Simulation summary

Formula, Space group, Functional, Unit cell volume [Å³], Number of atoms in the cell, Volume per atom [Å³]
Sc4O4SeS, P63/mmc, r²SCAN+rVV10, 276.0, 20, 13.80